First-principles data

trigonal Zn2Pb2SeSTe2 (P3m1); optB88-vdW+U; conventional cell volume 265.3 Å³; number of formula units Z 1
cubic GdLaPt$_{4}$ (F-43m); PET-OMat-S (machine-learned potential); conventional cell volume 474.3 Å³; number of formula units Z 4; volume per atom 19.76 Å³
Pd5TlAs (P4/mmm); PBEsol; conventional cell volume (Z = 1) 112.8 Å³; volume per atom 16.11 Å³
tetragonal SnGe$_{4}$S$_{3}$Te$_{2}$ (I4mm); PBEsol; conventional cell volume (20 atoms) 472.1 Å³; volume per atom 23.61 Å³
rock-salt TaC (Fm-3m); LAK; conventional cell volume 90.75 Å³; number of formula units Z 4
LaB2N2 (Cmmm); r2SCAN; conventional cell volume (Z = 2) 114.1 Å³
trigonal Cs$_{2}$PtC$_{2}$ (P-3m1); r2SCAN; conventional cell volume 146.8 Å³; number of formula units Z 1
hexagonal Li$_{9}$Ge$_{4}$ (P6$_{3}$/mmc); PBE; conventional cell volume (26 atoms) 412.7 Å³